Computed values

r2SCAN predicts that BaMg3GeN4 [Cm] has a vibrational entropy S_vib at T = 50 K of 9.9 J/(mol K), a vibrational entropy S_vib at T = 100 K of 39.6 J/(mol K), a vibrational entropy S_vib at T = 200 K of 107.1 J/(mol K), a vibrational entropy S_vib at T = 298 K of 168.3 J/(mol K), a vibrational entropy S_vib at T = 600 K of 303.3 J/(mol K) and a vibrational entropy S_vib at T = 1000 K of 413.1 J/(mol K). r²SCAN+U gives In2GaVO6 [R3, rhombohedral] a vibrational entropy S_vib at T = 50 K of 9 J/(mol K), a vibrational entropy S_vib at T = 100 K of 41 J/(mol K), a vibrational entropy S_vib at T = 200 K of 119 J/(mol K), a vibrational entropy S_vib at T = 298 K of 189 J/(mol K), a vibrational entropy S_vib at T = 600 K of 340 J/(mol K) and a vibrational entropy S_vib at T = 1000 K of 462 J/(mol K). r2SCAN gives spodiosite-type Ca2(AsO4)Cl a vibrational entropy S_vib at T = 50 K of 11.2 J/(mol K), a vibrational entropy S_vib at T = 100 K of 48.0 J/(mol K), a vibrational entropy S_vib at T = 200 K of 122.4 J/(mol K), a vibrational entropy S_vib at T = 298 K of 180.8 J/(mol K), a vibrational entropy S_vib at T = 600 K of 301.6 J/(mol K) and a vibrational entropy S_vib at T = 1000 K of 398.4 J/(mol K). r²SCAN+rVV10 predicts that PdAuF6 [P21/c, monoclinic] has a vibrational entropy S_vib at T = 50 K of 26.4 J/(mol K), a vibrational entropy S_vib at T = 100 K of 71.2 J/(mol K), a vibrational entropy S_vib at T = 200 K of 150.4 J/(mol K), a vibrational entropy S_vib at T = 298 K of 212.0 J/(mol K), a vibrational entropy S_vib at T = 600 K of 338.4 J/(mol K) and a vibrational entropy S_vib at T = 1000 K of 436.8 J/(mol K). r2SCAN gives CuMg3Sn2S8 [Imm2, orthorhombic] a vibrational entropy S_vib at T = 50 K of 34 J/(mol K), a vibrational entropy S_vib at T = 100 K of 116 J/(mol K), a vibrational entropy S_vib at T = 200 K of 277 J/(mol K), a vibrational entropy S_vib at T = 298 K of 398 J/(mol K), a vibrational entropy S_vib at T = 600 K of 629 J/(mol K) and a vibrational entropy S_vib at T = 1000 K of 805 J/(mol K). r2SCAN predicts that La3WO6(BO3) [P63, hexagonal] has a vibrational entropy S_vib at T = 50 K of 25 J/(mol K), a vibrational entropy S_vib at T = 100 K of 84 J/(mol K), a vibrational entropy S_vib at T = 200 K of 199 J/(mol K), a vibrational entropy S_vib at T = 298 K of 293 J/(mol K), a vibrational entropy S_vib at T = 600 K of 496 J/(mol K) and a vibrational entropy S_vib at T = 1000 K of 662 J/(mol K). r2SCAN predicts that Sr5Cu2O8 [I4/mmm] has a vibrational entropy S_vib at T = 50 K of 27 J/(mol K), a vibrational entropy S_vib at T = 100 K of 98 J/(mol K), a vibrational entropy S_vib at T = 200 K of 240 J/(mol K), a vibrational entropy S_vib at T = 298 K of 354 J/(mol K), a vibrational entropy S_vib at T = 600 K of 591 J/(mol K) and a vibrational entropy S_vib at T = 1000 K of 776 J/(mol K). r2SCAN gives CaP (calcium monophosphide) [P-62m, hexagonal] a vibrational entropy S_vib at T = 50 K of 2.8 J/(mol K), a vibrational entropy S_vib at T = 100 K of 14.2 J/(mol K), a vibrational entropy S_vib at T = 200 K of 37.6 J/(mol K), a vibrational entropy S_vib at T = 298 K of 55.0 J/(mol K), a vibrational entropy S_vib at T = 600 K of 88.2 J/(mol K) and a vibrational entropy S_vib at T = 1000 K of 113.2 J/(mol K). r2SCAN gives TaSn2 [Fddd, orthorhombic] a vibrational entropy S_vib at T = 50 K of 18.0 J/(mol K), a vibrational entropy S_vib at T = 100 K of 50.7 J/(mol K), a vibrational entropy S_vib at T = 200 K of 95.7 J/(mol K), a vibrational entropy S_vib at T = 298 K of 124.2 J/(mol K), a vibrational entropy S_vib at T = 600 K of 175.8 J/(mol K) and a vibrational entropy S_vib at T = 1000 K of 213.9 J/(mol K). r2SCAN gives BaPtSbO6 [P312, trigonal] a vibrational entropy S_vib at T = 50 K of 21.6 J/(mol K), a vibrational entropy S_vib at T = 100 K of 62.1 J/(mol K), a vibrational entropy S_vib at T = 200 K of 136.8 J/(mol K), a vibrational entropy S_vib at T = 298 K of 198.9 J/(mol K), a vibrational entropy S_vib at T = 600 K of 333.9 J/(mol K) and a vibrational entropy S_vib at T = 1000 K of 443.7 J/(mol K). r²SCAN+U predicts that Mn2VSbO6 [P21/c, monoclinic] has a vibrational entropy S_vib at T = 50 K of 9 J/(mol K), a vibrational entropy S_vib at T = 100 K of 43 J/(mol K), a vibrational entropy S_vib at T = 200 K of 122 J/(mol K), a vibrational entropy S_vib at T = 298 K of 191 J/(mol K), a vibrational entropy S_vib at T = 600 K of 342 J/(mol K) and a vibrational entropy S_vib at T = 1000 K of 464 J/(mol K). r2SCAN predicts that Ca2MnAlSe5 [Cmc21, orthorhombic] has a vibrational entropy S_vib at T = 50 K of 43.2 J/(mol K), a vibrational entropy S_vib at T = 100 K of 123.3 J/(mol K), a vibrational entropy S_vib at T = 200 K of 246.6 J/(mol K), a vibrational entropy S_vib at T = 298 K of 328.5 J/(mol K), a vibrational entropy S_vib at T = 600 K of 480.6 J/(mol K) and a vibrational entropy S_vib at T = 1000 K of 594.0 J/(mol K). r2SCAN gives AgZnAsS3 [Cc] a vibrational entropy S_vib at T = 50 K of 32.4 J/(mol K), a vibrational entropy S_vib at T = 100 K of 79.2 J/(mol K), a vibrational entropy S_vib at T = 200 K of 154.8 J/(mol K), a vibrational entropy S_vib at T = 298 K of 207.6 J/(mol K), a vibrational entropy S_vib at T = 600 K of 307.2 J/(mol K) and a vibrational entropy S_vib at T = 1000 K of 382.8 J/(mol K). r2SCAN gives MgPtTeO6 [P-31c] a vibrational entropy S_vib at T = 50 K of 7.2 J/(mol K), a vibrational entropy S_vib at T = 100 K of 29.7 J/(mol K), a vibrational entropy S_vib at T = 200 K of 88.2 J/(mol K), a vibrational entropy S_vib at T = 298 K of 143.1 J/(mol K), a vibrational entropy S_vib at T = 600 K of 272.7 J/(mol K) and a vibrational entropy S_vib at T = 1000 K of 380.7 J/(mol K). r²SCAN+rVV10 gives BaSnP2Se8 [P-3, trigonal] a vibrational entropy S_vib at T = 50 K of 89 J/(mol K), a vibrational entropy S_vib at T = 100 K of 206 J/(mol K), a vibrational entropy S_vib at T = 200 K of 368 J/(mol K), a vibrational entropy S_vib at T = 298 K of 476 J/(mol K), a vibrational entropy S_vib at T = 600 K of 678 J/(mol K) and a vibrational entropy S_vib at T = 1000 K of 828 J/(mol K). r²SCAN+rVV10 gives Cs2LiPuI6 [C2/m, monoclinic] a vibrational entropy S_vib at T = 50 K of 168 J/(mol K), a vibrational entropy S_vib at T = 100 K of 306 J/(mol K), a vibrational entropy S_vib at T = 200 K of 467 J/(mol K), a vibrational entropy S_vib at T = 298 K of 564 J/(mol K), a vibrational entropy S_vib at T = 600 K of 737 J/(mol K) and a vibrational entropy S_vib at T = 1000 K of 864 J/(mol K). r²SCAN+rVV10 gives ordered BaSe1.5S0.5 [P1, triclinic] a vibrational entropy S_vib at T = 50 K of 23.1 J/(mol K), a vibrational entropy S_vib at T = 100 K of 56.4 J/(mol K), a vibrational entropy S_vib at T = 200 K of 101.1 J/(mol K), a vibrational entropy S_vib at T = 298 K of 129.3 J/(mol K), a vibrational entropy S_vib at T = 600 K of 180.6 J/(mol K) and a vibrational entropy S_vib at T = 1000 K of 218.4 J/(mol K). r²SCAN+rVV10 gives Ba3AlS4Cl [Pnma, orthorhombic] a vibrational entropy S_vib at T = 50 K of 45.0 J/(mol K), a vibrational entropy S_vib at T = 100 K of 124.2 J/(mol K), a vibrational entropy S_vib at T = 200 K of 242.1 J/(mol K), a vibrational entropy S_vib at T = 298 K of 321.3 J/(mol K), a vibrational entropy S_vib at T = 600 K of 471.6 J/(mol K) and a vibrational entropy S_vib at T = 1000 K of 584.1 J/(mol K). r²SCAN+rVV10 predicts that K3SbSe4 (potassium tetraselenoantimonate) [R3c, rhombohedral] has a vibrational entropy S_vib at T = 50 K of 65.6 J/(mol K), a vibrational entropy S_vib at T = 100 K of 152.8 J/(mol K), a vibrational entropy S_vib at T = 200 K of 272.0 J/(mol K), a vibrational entropy S_vib at T = 298 K of 347.2 J/(mol K), a vibrational entropy S_vib at T = 600 K of 484.8 J/(mol K) and a vibrational entropy S_vib at T = 1000 K of 585.6 J/(mol K). r2SCAN predicts that Ba3Bi2(PO4)4 [C2/c, monoclinic] has a vibrational entropy S_vib at T = 50 K of 70 J/(mol K), a vibrational entropy S_vib at T = 100 K of 192 J/(mol K), a vibrational entropy S_vib at T = 200 K of 398 J/(mol K), a vibrational entropy S_vib at T = 298 K of 555 J/(mol K), a vibrational entropy S_vib at T = 600 K of 905 J/(mol K) and a vibrational entropy S_vib at T = 1000 K of 1200 J/(mol K). r2SCAN gives A15 Zr3Au a vibrational entropy S_vib at T = 50 K of 18.8 J/(mol K), a vibrational entropy S_vib at T = 100 K of 59.2 J/(mol K), a vibrational entropy S_vib at T = 200 K of 118.0 J/(mol K), a vibrational entropy S_vib at T = 298 K of 155.6 J/(mol K), a vibrational entropy S_vib at T = 600 K of 224.0 J/(mol K) and a vibrational entropy S_vib at T = 1000 K of 274.8 J/(mol K). r2SCAN gives BaZnGe [P63/mmc, hexagonal] a vibrational entropy S_vib at T = 50 K of 20.1 J/(mol K), a vibrational entropy S_vib at T = 100 K of 54.0 J/(mol K), a vibrational entropy S_vib at T = 200 K of 99.9 J/(mol K), a vibrational entropy S_vib at T = 298 K of 128.4 J/(mol K), a vibrational entropy S_vib at T = 600 K of 180.0 J/(mol K) and a vibrational entropy S_vib at T = 1000 K of 218.1 J/(mol K). r2SCAN gives lithiotantite (LiTa3O8) a vibrational entropy S_vib at T = 50 K of 16 J/(mol K), a vibrational entropy S_vib at T = 100 K of 55 J/(mol K), a vibrational entropy S_vib at T = 200 K of 145 J/(mol K), a vibrational entropy S_vib at T = 298 K of 226 J/(mol K), a vibrational entropy S_vib at T = 600 K of 402 J/(mol K) and a vibrational entropy S_vib at T = 1000 K of 547 J/(mol K). r2SCAN gives BaPdIrO6 [P312, trigonal] a vibrational entropy S_vib at T = 50 K of 21.6 J/(mol K), a vibrational entropy S_vib at T = 100 K of 58.5 J/(mol K), a vibrational entropy S_vib at T = 200 K of 130.5 J/(mol K), a vibrational entropy S_vib at T = 298 K of 190.8 J/(mol K), a vibrational entropy S_vib at T = 600 K of 325.8 J/(mol K) and a vibrational entropy S_vib at T = 1000 K of 434.7 J/(mol K).